crystal; method; remark; thermal conductivity at 100 K [W/m-K]; thermal conductivity at 150 K [W/m-K]; thermal conductivity at 200 K [W/m-K]; thermal conductivity at 250 K [W/m-K]; thermal conductivity at 400 K [W/m-K]; thermal conductivity at 500 K [W/m-K]
NiPd metallic glass (atomic ratio Ni:Pd = 70:30); r2SCAN; "a learned potential made the glass; some cells are partly ordered; this method failed its lab check"; 4.74; 6.91; 8.99; 11.0; 16.8; 20.4